First-principles data

Formula, Space group, Theory, non-dissociative CH4 adsorption energy with the r2SCAN functional [eV]
(01-12)-oriented trigonal Ba3MnNb2O9 surface, #164, r²SCAN, -0.16